Computed values

NiAuAl (space group #129) by r²SCAN+rVV10 -> density 11.45 g/cm³, energy above competing phases 64 meV/atom, cohesive energy 4.54 eV/atom, states at Fermi level 0.37 per eV per atom